Calculated properties

Formula & Symmetry & Case & Theory & Remark & Formation energy [eV per atom] \\
\hline
Sc$_{5}$Ge$_{0.75}$Ga$_{2.25}$ & P6$_{3}$/mcm & disordered solid solution & DFT (r2SCAN) & - & -0.7 \\
Ba$_{2}$Pt$_{6}$SiSb & C2/m & - & DFT (r2SCAN) & - & -0.8 \\
TiSn$_{2}$Se$_{6}$ & C2/m & - & HSE06+D3(BJ) & doubtful: it includes the strain energy of another functional's geometry & -0.7 \\
LiBiS$_{2}$ & R$\bar{3}$m & - & DFT (r2SCAN) & - & -0.8 \\
MnFeGe & Pmmn & - & DFT (LDA) & doubtful: it includes the strain energy of another functional's geometry & 0.0 \\
holmium manganite & P6$_{3}$cm & - & r2SCAN+U & - & -3.1 \\
Y$_{4}$AsTe$_{3}$ & Cmmm & - & r2SCAN+rVV10 & - & -1.7 \\
KSi2P3 & C2/c & - & B3LYP & - & -0.4 \\